Computed values

compound, symmetry, functional, remark, result
NiNa2CuO4, P2/m, HSE06, -, total spin moment 3.00 μB per formula unit
Ca3La2N4, Cc, r²SCAN, -, total spin moment 0.00 μB per formula unit
LiHg2SbF6, P1, r²SCAN, -, total spin moment per formula unit 0.00 μB
Sn2MoO6, P4_2/mnm, r2SCAN+U, -, net moment per formula unit 0.00 μB
NiFe, Pm-3m, SCAN, -, total magnetic moment 3.77 μB/formula unit
cubic SrRuO3, -, HSE06, -, magnetic moment per formula unit 2.0 μB
LaOsIrB2, C2/c, r²SCAN, -, total spin moment 0.00 μB/formula unit
Zr3Sb2O10, Pc, r²SCAN, -, magnetic moment 0.00 μB per formula unit
Zr3Ru2Pd, Cmmm, PBE, -, magnetic moment per formula unit 0.00 μB
CrAu5, Pm, HSE06, -, total magnetic moment 0.00 μB per formula unit
PtNi, R-3m, PBEsol, -, total spin moment per formula unit 0.98 μB
KPbCo2Br8, R-3, r2SCAN+U+rVV10, -, net magnetisation 0.00 μB per formula unit
Sr6PdPt, P312, PBE, -, magnetic moment 0.00 μB per formula unit
Ti3Pd2PtIn3, P-62m, HSE06, another spin order may be lower, magnetic moment 2.62 μB per formula unit
Sc3ZrO, P6_3/mmc, r²SCAN, -, net magnetic moment 0.00 μB per formula unit
Hf5In2B8, Immm, r²SCAN, -, total spin moment 0.00 μB per formula unit
Ca2LuVO6, P2_1/c, r²SCAN, -, net moment per formula unit 0.00 μB
Sc6SbSe5, C2/m, PBEsol, -, magnetic moment 0.00 μB per formula unit
In2O(PO4), P-1, r²SCAN, -, magnetic moment per formula unit 0.00 μB
RaNi3V2O8(OH)2, R-3m, r2SCAN+U, -, total magnetic moment 0.00 μB/formula unit
SrLa2Pb2As4, P-3m1, r2SCAN+rVV10, -, net moment per formula unit 0.00 μB
MoCoNi2, F-43m, BLYP, another spin order may be lower, magnetic moment 0.83 μB per formula unit
Sr4ZrN4, P-1, HSE06, -, total spin moment per formula unit 0.00 μB
Sc3HgO, Pm-3m, r²SCAN, -, magnetic moment per formula unit 0.00 μB
Al2CO, I-42d, r²SCAN, -, magnetic moment per formula unit 0.00 μB
AgCd2InS4, P2/m, HSE06+D3, -, magnetic moment 0.00 μB per formula unit
LiSbTe2, R-3m, r2SCAN+rVV10, -, magnetic moment 0.00 μB per formula unit
BaNi5Sb3, Cmcm, r²SCAN, -, magnetic moment 0.00 μB/formula unit
HfMnIrRh, F-43m, LDA, -, magnetic moment 4.74 μB per formula unit
Pd14Au8Hg20Cd19S14, P-4m2, r2SCAN+rVV10, -, net magnetic moment 0.00 μB per formula unit
KCr4O8, I4/m, r2SCAN+U, -, total magnetic moment 9.00 μB per formula unit
Na4Mg4Pb3, I-4m2, r²SCAN, -, magnetic moment 0.00 μB per formula unit